{"compound": "CsKPdH4", "space_group": "I-4m2", "system": "(100) surface, 9.1 Å film", "method": "r²SCAN+D3(BJ)-ATM", "remark": "doubtful: it includes the strain energy of another functional's geometry", "surface energy σ [J/m^2]": 0.21}
{"compound": "cubic HfW2O8 (hafnium tungsten oxide)", "space_group": "P213", "system": "(100) surface, top layer 2 O, then O and W", "method": "r²SCAN", "surface energy σ [J/m^2]": 0.65}
{"compound": "monoclinic Sc4N2Se3", "space_group": "C2/m", "system": "(010) surface, 3.7 Å slab", "method": "PBEsol", "surface energy σ [J/m^2]": 0.82}
{"compound": "orthorhombic Be2AlPSe2", "space_group": "Cmc21", "system": "(100) surface", "method": "r²SCAN", "surface energy σ [J/m^2]": 0.37}
{"compound": "tetragonal Fr4SnTe4 (francium tin telluride)", "space_group": "P-421c", "system": "(102) surface", "method": "r²SCAN+rVV10", "surface energy σ [J/m^2]": 0.27}
{"compound": "LaTaON2", "space_group": "Pna21", "system": "(001) surface", "method": "r²SCAN", "remark": "may be polar", "surface energy σ [J/m^2]": 1.58}
{"compound": "trigonal Ba5Nb4O15 (barium niobium oxide)", "space_group": "P-3m1", "system": "(0001) surface, top layer Ba, then 3 O", "method": "r²SCAN", "surface energy σ [J/m^2]": 0.66}
{"compound": "K2TiF5", "space_group": "Pnma", "system": "(001) surface, ending in K over 2 F, K and 2 F", "method": "r²SCAN+U", "surface energy σ [J/m^2]": 0.26}
{"compound": "orthorhombic Ta-Mn-Al compound TaMnAl", "space_group": "Imma", "system": "(001) surface", "method": "r²SCAN", "surface energy σ [J/m^2]": 2.72}
{"compound": "orthorhombic Se2I2", "space_group": "Aea2", "system": "(011) surface", "method": "r²SCAN+rVV10", "surface energy σ [J/m^2]": 0.18}
{"compound": "cubic Ac2GaAlO6 (actinium gallium aluminum oxide)", "space_group": "Fm-3m", "system": "(110) surface", "method": "r²SCAN", "surface energy σ [J/m^2]": 1.46}
{"compound": "monoclinic LiSc2(SH)S3", "space_group": "Pm", "system": "(10-2) surface", "method": "r²SCAN", "surface energy σ [J/m^2]": 0.43}